{"formula": "tetragonal Al5IrPt4", "sg": "P4/mmm", "xc": "DFT-HSE06", "unit cell volume [Å³]": 141.7, "number of formula units Z": 1}
{"formula": "BiGa2Al3As6", "sg": "P3m1", "xc": "HISS", "cell volume V (Z = 1) [Å³]": 293.1, "volume per atom [Å³]": 24.43}
{"formula": "monoclinic HfPt2Se6", "sg": "C2/m", "xc": "rev-vdW-DF2", "unit cell volume (Z = 2) [Å³]": 407.7}
{"formula": "trigonal CuGaP2Se6", "sg": "P-31c", "xc": "rev-vdW-DF2", "volume of the unit cell [Å³]": 448.8, "number of formula units Z": 2}